Computed values

Formula & Space group & Theory & Remark & Width of the magnon spectrum [meV] \\
\hline
CoFeGa2 & P4/mmm, No. 123 & r2SCAN meta-GGA & The state that began with all its spins parallel has reversed spins on Co, and lies 1.4 meV per spin above this order in r2SCAN, which is far less than spins in those directions do in the model. So its spins don't follow the model, and none of these values can be relied on & 339 \\
Ti2MnCo & Fm-3m & r2SCAN meta-GGA & - & 261 \\